DFT results

At the DFT-r2SCAN level, MnPu₂Si₂ (C2/m) shows a formation energy relative to the convex hull of 0.0 meV atom⁻¹, an atomization energy per atom of 4.40 eV atom⁻¹, a D(E_F) of 0.78 per eV per atom, a band-structure Sommerfeld coefficient γ_band of 9.15 mJ/(mol K²), a mass density of 9.79 g/cc and a formation energy with SOC of -0.591 eV atom⁻¹.

At the DFT-r2SCAN level, In₆Pt₅Sr₃ (Pmmn) shows a formation energy relative to the convex hull of 28 meV atom⁻¹, an atomization energy per atom of 4.23 eV atom⁻¹, a D(E_F) of 0.50 per eV per atom, a band-structure Sommerfeld coefficient γ_band of 16.5 mJ/(mol K²), a mass density of 10.16 g/cc and a formation energy with SOC of -0.763 eV atom⁻¹.